r²SCAN run on ordered Mg0.5Zn1.5IrGe (P3m1) finished: NN Ir–Ge separation = 2.41 Å, NN Ir–Zn separation = 2.62 Å, NN Mg–Zn separation = 2.74 Å
r²SCAN run on Ag4Au3Pt (C2/m) finished: Ag–Ag nearest-neighbor distance = 2.85 Å, Au–Au nearest-neighbor distance = 2.85 Å, NN Pt–Ag separation = 2.86 Å, NN Pt–Au separation = 2.86 Å
r²SCAN+rVV10 run on Br6NdPbTl (P-31c) finished: NN Nd–Br separation = 2.90 Å, NN Pb–Br separation = 3.02 Å, NN Tl–Br separation = 3.27 Å
r²SCAN+rVV10 run on BiISe2Sr4 (P2/m) finished: NN Sr–Se separation = 3.10 Å, NN Sr–Bi separation = 3.27 Å, NN Sr–I separation = 3.37 Å
r²SCAN+U run on olivine-type CaCoGeO4 finished: NN Ge–O separation = 1.75 Å, NN Co–O separation = 2.13 Å, NN Ca–O separation = 2.29 Å
r²SCAN+rVV10 run on HgNpO8S2 (P-3m1) finished: NN S–O separation = 1.42 Å, NN Np–O separation = 2.24 Å, NN Hg–O separation = 3.14 Å
r²SCAN+rVV10 run on CaNaS4Ta (P2_1/m) finished: NN Ta–S separation = 2.25 Å, NN Na–S separation = 2.83 Å, NN Ca–S separation = 2.85 Å